According to GFN1-xTB (tight binding), 3R-WS2 (space group R3m) (remark: doubtful: it relaxed to a cell whose proportions differ from the given one's by over 8%) has a conventional cell volume (hexagonal axes, Z = 3) of 152.5 Å³ and a volume per atom of 16.95 Å³.

According to r²SCAN, Sr2ZrIrO6 (space group C2/m) has a conventional cell volume of 261.1 Å³ and a number of formula units Z of 2.